Zr3Rh2In3 in P-62m was studied in MS2, where its volume equals 20 Å³/atom.
Within r2SCAN+rVV10, a film of Ba2In2O5(100) on CsF(100) is found to have a closest atomic contact across the interface of 2.13 Å.
MgReF6 in R-3 was studied in r2SCAN meta-GGA, where its average on-site plus induced spin moment μs per Re equals 3 μ_B.
Rb4Ce3BiTe8 in R-3m was studied in r2SCAN+rVV10, where its formation energy relative to the convex hull equals 6 meV atom⁻¹, its E_coh per atom equals 3.86 eV per atom, its density equals 5.24 g cm⁻³ and its formation enthalpy with spin-orbit coupling equals -1.402 eV per atom.
The (211) surface plane of SnPo in Fm-3m was studied in r2SCAN+rVV10, where its surface energy σ equals 0.4 J m⁻².
Within HSEsol, LuPtP in F-43m is found to have a volume of 19 Å³/atom.
Within r2SCAN meta-GGA, SrHfO3 in Cmcm (-2% isotropic strain within the (001) plane) is found to have a lowest q = 0 optical phonon frequency ν_opt (minus sign if imaginary) of -72.77 1/cm, a mean electronic dielectric constant ε∞ of 4.097 and an orientationally averaged refractive index in the long-wavelength limit of 2.024.
Within HSE06 hybrid DFT, K2RbScI6 in R3 is found to have a computed VBM–CBM gap of 3.9 eV.
Within r2SCAN meta-GGA, LiAcP4O12 in C2/c is found to have a formation energy of -2.7 eV per atom.
CdMnH2F8 in C2/m was studied in r2SCAN+U+rVV10, where its hole eff. mass (a direction) equals 3.1 m0 and its effective hole mass parallel to b equals 3.3 m0.
Mg2PtAu4 in I4/mmm was studied in r2SCAN meta-GGA, where its electric field gradient Vzz at Mg equals 1.97 ×10²¹ V/m², its asymmetry parameter η of the Mg EFG tensor equals 0.84, its magnitude of CQ(Mg) equals 9.50 MHz and its highest Mg NQR frequency equals 2.58 MHz.
Within r2SCAN meta-GGA, TaFeRuIr in Pmmm is found to have a stiffness coefficient c44 of 125 GPa, a stiffness coefficient c55 of 160 GPa and a stiffness coefficient c66 of 160 GPa.
Cs2CaI3Cl in Immm was studied in DFT (PBEsol), where its mean electronic dielectric constant ε∞ equals 3.170 and its orientationally averaged refractive index in the long-wavelength limit equals 1.780.
Ni2PtGa3 in Cmmm was studied in r2SCAN meta-GGA, where its density equals 9.54 g cm⁻³, its E_hull (compound itself excluded from the hull) equals 11 meV atom⁻¹, its E_coh per atom equals 4.40 eV per atom and its N(EF) equals 0.35 per eV per atom.
Within r2SCAN meta-GGA, Ca7Pd2Au2 in Imm2 is found to have a bulk modulus of 40 GPa.
Sr2CdAsSb in Cmc21 (+0.5% isotropic strain within the (010) plane) was studied in HSE06 hybrid DFT, where its lattice parameter along the a axis equals 4.611 Å, its b-axis length equals 17.06 Å, its lattice parameter c equals 8.076 Å, its density equals 5.062 g cm⁻³, its avg. NN distance rNN equals 2.938 Å and its shortest bond length from Cd to its first coordination sphere equals 2.746 Å.